Calculated properties

According to r2SCAN+rVV10 shifted to the HSE06 gap, monoclinic ErPrNa₂Se₄ (P2/m, no. 10) (remark: 4f levels left out) has a calculated E_onset − Eg of 0.69 eV, an optical absorption edge at 10 μm⁻¹ (direct transitions only) of 3.42 eV, a coefficient of direct absorption for 589 nm light of 0.00 per μm and a theoretical maximum power conversion efficiency of a 0.5 μm thick solar cell from direct absorption of 4.3 %. According to r2SCAN, tetragonal AlZn₇Ba₂ (P4̄m2, no. 115) has a ΔHf of -0.20 eV per atom. At the r2SCAN level, La3Ir2PtZn3 (P-62m) shows a CIELAB lightness of 79, a redness (a*) of 2, a b* (CIELAB color) of 2 and a C* value in CIELAB color space of 3. According to r2SCAN+rVV10, GdSCl (P21/c) has a barycentre of the filled part of the Cl 3p band referenced to the valence band edge Ev of -3.13 eV. According to HSE06, interstitial H in InGa2Sb3 (Cc) (remark: further charges may be stable) has a transition level (+1/−1) above Ev of 0.58 eV and a transition level (+1/−1) below Ec of 0.06 eV. At the PBEsol level, orthorhombic Mo₅WTa₆ (Immm, no. 71) shows a bulk modulus B0 of 250 GPa. According to r2SCAN, monoclinic Au₃CaGe₂ (C2/m, no. 12) has a Drude plasma frequency of 4.40 eV, a root mean square (RMS) electron velocity on the Fermi surface of 6.76 ×10⁵ m/s, a figure of merit ρ0λ of 18.5 ×10⁻¹⁶ Ω m², a plasma frequency along the direction where it is lowest of 3.54 eV, a max. plasma freq. of 4.83 eV and a resistivity–mean free path product along the best axis of 16.2 ×10⁻¹⁶ Ω m². At the PBEsol level, cubic PbAgNi₂ (Fm3̄m, no. 225) shows a ΔHf of 0.16 eV per atom. At the r2SCAN with HSE06 band edges level, Mn at the As position in trigonal PbAs₂O₆ (P3̄1m, no. 162) (remark: further charges may be stable) shows a number of singly occupied orbitals in the 0 charge state of 2, a number of singly occupied orbitals in the -1 charge state of 3 and a number of singly occupied orbitals in the -2 charge state of 4. According to r2SCAN, cubic Pd₃U₃Sb₄ (I4̄3d, no. 220) has a bulk modulus B0 of 95 GPa. At the HSE06 on a learned potential's paths level, Ca vacancy (Va_{Ca}) diffusion in monoclinic Ga₄CaO₇ (C2/c, no. 15) (ion charge: 2, path: the easiest) shows a migration barrier of 3.39 eV. According to r2SCAN, cubic Zn₁₅Ni₈Sc₆ (Fm3̄m, no. 225) has a ΔHf of -0.37 eV per atom.